r2SCAN+rVV10 run on La4GaSe2S (space group P2/m) finished: unscreened plasma energy of the conduction electrons = 2.95 eV, unscreened plasma energy (minimum over polarisation directions) = 2.73 eV, lowest bulk plasmon energy = 11.40 eV, −ε1/ε2 at 633 nm = 0.07, solar absorptivity of the opaque material = 57 %, visible light transmittance of a 10 nm film = 58 %
r2SCAN run on YZr3C2S2 (space group P3m1) finished: unscreened plasma energy of the conduction electrons = 3.22 eV, unscreened plasma energy (minimum over polarisation directions) = 1.47 eV, lowest bulk plasmon energy = 19.16 eV, solar absorptivity of the opaque material = 53 %, visible light transmittance of a 10 nm film = 43 %, hyperbolic bandwidth = 0.15 eV
r2SCAN run on Sc4Ga2O (space group P2_1/m) finished: unscreened plasma energy of the conduction electrons = 1.59 eV, unscreened plasma energy (minimum over polarisation directions) = 0.98 eV, lowest bulk plasmon energy = 13.75 eV, −ε1/ε2 at 633 nm = 0.24, solar absorptivity of the opaque material = 47 %, visible light transmittance of a 10 nm film = 34 %
r2SCAN run on Fe2Co (space group I4/mmm) finished: unscreened plasma energy of the conduction electrons = 6.81 eV, unscreened plasma energy (minimum over polarisation directions) = 6.67 eV, lowest bulk plasmon energy = 6.92 eV, −ε1/ε2 at 633 nm = 0.10, solar absorptivity of the opaque material = 37 %, visible light transmittance of a 10 nm film = 26 %
r2SCAN run on MgAgSn2 (space group P4/mmm) finished: unscreened plasma energy of the conduction electrons = 8.30 eV, unscreened plasma energy (minimum over polarisation directions) = 7.47 eV, lowest bulk plasmon energy = 12.73 eV, −ε1/ε2 at 633 nm = 0.70, solar absorptivity of the opaque material = 20 %, visible light transmittance of a 10 nm film = 19 %
r2SCAN run on Ca2Au6Sn3 (space group P-62m) finished: unscreened plasma energy of the conduction electrons = 3.78 eV, unscreened plasma energy (minimum over polarisation directions) = 3.02 eV, lowest bulk plasmon energy = 10.51 eV, −ε1/ε2 at 633 nm = 0.55, solar absorptivity of the opaque material = 35 %, visible light transmittance of a 10 nm film = 30 %
r2SCAN run on Y2CuAu (space group Amm2) finished: unscreened plasma energy of the conduction electrons = 3.76 eV, unscreened plasma energy (minimum over polarisation directions) = 3.25 eV, lowest bulk plasmon energy = 12.06 eV, −ε1/ε2 at 633 nm = 0.79, solar absorptivity of the opaque material = 37 %, visible light transmittance of a 10 nm film = 41 %
r2SCAN run on Pd3CdH (space group Pm-3m) finished: unscreened plasma energy of the conduction electrons = 5.38 eV, −ε1/ε2 at 633 nm = 0.05, solar absorptivity of the opaque material = 42 %, visible light transmittance of a 10 nm film = 24 %, mean imaginary dielectric constant ε₂ due to interband transitions at wavelengths of 800 to 2500 nm = 19
r2SCAN run on YPt3 (space group P6_3/mmc) finished: unscreened plasma energy of the conduction electrons = 4.11 eV, unscreened plasma energy (minimum over polarisation directions) = 4.00 eV, lowest bulk plasmon energy = 12.98 eV, solar absorptivity of the opaque material = 43 %, visible light transmittance of a 10 nm film = 18 %, hyperbolic bandwidth = 0.00 eV
r2SCAN run on Ca4ZnAl3 (space group Pmm2) finished: unscreened plasma energy of the conduction electrons = 3.69 eV, unscreened plasma energy (minimum over polarisation directions) = 1.65 eV, lowest bulk plasmon energy = 11.52 eV, −ε1/ε2 at 633 nm = 0.68, solar absorptivity of the opaque material = 36 %, visible light transmittance of a 10 nm film = 36 %
r2SCAN run on MoRuP (space group P-62m) finished: unscreened plasma energy of the conduction electrons = 2.26 eV, unscreened plasma energy (minimum over polarisation directions) = 1.94 eV, solar absorptivity of the opaque material = 41 %, visible light transmittance of a 10 nm film = 15 %, hyperbolic bandwidth = 0.00 eV, mean imaginary dielectric constant ε₂ due to interband transitions at wavelengths of 800 to 2500 nm = 39
r2SCAN run on CaCuAu4Zn2 (space group R-3m) finished: unscreened plasma energy of the conduction electrons = 6.18 eV, unscreened plasma energy (minimum over polarisation directions) = 4.10 eV, lowest bulk plasmon energy = 11.04 eV, −ε1/ε2 at 633 nm = 1.2, solar absorptivity of the opaque material = 25 %, visible light transmittance of a 10 nm film = 32 %
r2SCAN run on LiSr2PtN2 (space group Pmmm) finished: unscreened plasma energy of the conduction electrons = 3.77 eV, unscreened plasma energy (minimum over polarisation directions) = 0.49 eV, lowest bulk plasmon energy = 11.15 eV, interband transition threshold = 1.27 eV, solar absorptivity of the opaque material = 61 %
r2SCAN run on Sr2Pt3Zn4Al (space group P-4m2) finished: unscreened plasma energy of the conduction electrons = 4.56 eV, unscreened plasma energy (minimum over polarisation directions) = 3.36 eV, lowest bulk plasmon energy = 12.06 eV, −ε1/ε2 at 633 nm = 0.66, solar absorptivity of the opaque material = 34 %, visible light transmittance of a 10 nm film = 32 %
r2SCAN run on TiV2W (space group P4/mmm) finished: unscreened plasma energy of the conduction electrons = 5.92 eV, unscreened plasma energy (minimum over polarisation directions) = 5.80 eV, lowest bulk plasmon energy = 10.80 eV, −ε1/ε2 at 633 nm = 0.01, solar absorptivity of the opaque material = 38 %, visible light transmittance of a 10 nm film = 23 %
r2SCAN run on LaNiRhGaSb (space group P4/nmm) finished: unscreened plasma energy of the conduction electrons = 3.26 eV, unscreened plasma energy (minimum over polarisation directions) = 2.67 eV, lowest bulk plasmon energy = 13.64 eV, −ε1/ε2 at 633 nm = 0.04, solar absorptivity of the opaque material = 47 %, visible light transmittance of a 10 nm film = 31 %